Formula  Space group  System  Functional  Result
magnesium boronitride  #123  boron-site silicon (Si(B)), 1/8 substitution  HSE12s  calculated maximum gap around the Fermi energy 0.720 eV; calculated HOMO-LUMO energy gap ΔE_HL 0.000 eV; total spin magnetic moment of the cell 1 μ_B; maximum spin magnetic moment on a single atom 0.112 μ_B
RbKCuCl4  #11  -  r²SCAN+U+rVV10  hull distance 41 meV per atom; calculated density 2.83 g/cm^3
Rh3Sn  #194  -  r²SCAN  formation energy -0.26 eV per atom
HgCo(CO3)2  R-3  -  r²SCAN+U  number of electrons in occupied 5d states per Hg atom 9.9; band center ε_5d − E_VBM of occupied Hg states -5.17 eV; number of electrons in occupied 3d states per Co atom 7.2; band center ε_3d − E_VBM of occupied Co states -2.55 eV; number of electrons in occupied 2p states per C atom 1.4; band center ε_2p − E_VBM of occupied C states -6.93 eV
Zn2SnSe4  #82  temperature: 600 K  r²SCAN+rVV10  intragrain lattice thermal conductivity along a for a grain size of 100 nm 2.1 W/(m·K); single-grain lattice thermal conductivity κ_l (b axis, 100 nm grain) 2.1 W/(m·K); c-axis κ_ph within one 100 nm crystallite 1.8 W/(m·K)
AuScO2  #166  -  r²SCAN  Au c-axis RMS displacement at 298 K 0.069 Å; 298 K rms displacement ⟨u_⊥c²⟩^(1/2) of gold atoms 0.100 Å; Sc c-axis RMS displacement at 298 K 0.107 Å; 298 K rms displacement ⟨u_⊥c²⟩^(1/2) of scandium atoms 0.066 Å; O c-axis RMS displacement at 298 K 0.074 Å; 298 K rms displacement ⟨u_⊥c²⟩^(1/2) of oxygen atoms 0.082 Å
TiCuGa  #74  -  r²SCAN  bare intraband plasma frequency ħω_p 4.12 eV; minimum principal-axis bare plasma energy ħω_p,min 3.74 eV; lowest plasmon energy 15.91 eV; −Re(ε)/Im(ε) at a wavelength of 633 nm 0.13; fraction of incident sunlight absorbed by an opaque specimen 43 %; T_vis of a 10 nm film 29 %
CaBi2O4  #15  -  r²SCAN  electronic part of the relative permittivity (ε_el) 4.51; ionic part of the relative permittivity 11.4; refr. index 2.12; birefringence magnitude 0.166; below-bandgap Fresnel reflectance 0.129; electronic part of the polarisability (α_el) 15.9 Å³ per formula unit
SrMg2N2(10-11) [P-3m1] covered by Ag4SiO4(111) [P42/n]  -  -  r²SCAN+rVV10  interfacial work of separation 1.49 J/m^2; minimum atom–atom distance between film and substrate 1.96 Å; potential step due to the interface dipole 2.33 eV
CuAuTeSe3  #11  -  r²SCAN  real part of the dielectric constant at a wavelength of 633 nm 7.6; imaginary part of the dielectric function at 633 nm 15
Si3N4(10-10) [P63/m] covered by Mg2NF(101) [I41/amd]  -  -  r²SCAN+rVV10  interfacial work of separation 2.11 J/m^2; minimum atom–atom distance between film and substrate 1.71 Å; potential step due to the interface dipole -1.81 eV
NaY2PaS6  #146  -  r²SCAN+rVV10  hull distance 50 meV per atom; E_coh 5.56 eV per atom; calculated density 4.09 g/cm^3; SOC-corrected formation energy -2.049 eV per atom